Simulation summary

Li2Ca4SbAsO2 (P4/mmm)
functional: r2SCAN+rVV10
volume of the unit cell: 186.2 Å³
number of formula units Z: 1

half-Heusler HfPtGe
functional: PBEsol
volume of the unit cell: 228.4 Å³
number of formula units Z: 4
volume per atom: 19.03 Å³

ScInN2 (#129)
functional: PET-OMat-S (machine-learned potential)
volume of the unit cell: 98.40 Å³
number of atoms in the cell: 8
volume per atom: 12.30 Å³

MgCd2ZnO4 (#156)
functional: PBEsol
volume of the unit cell: 112.0 Å³
number of formula units Z: 1

YNi15Sb4 (P4/m)
functional: r2SCAN
volume of the unit cell (20 atoms): 256.6 Å³

SrHgIn3 (I4mm)
functional: r2SCAN+rVV10
volume of the unit cell: 273.2 Å³
number of atoms in the cell: 10
volume per atom: 27.32 Å³

Mg2PtBe (P63/mmc)
functional: r2SCAN+rVV10
volume of the unit cell: 127.7 Å³
number of atoms in the cell: 8

In (#220)
functional: PBEsol
volume of the unit cell: 308.9 Å³
number of atoms in the cell: 12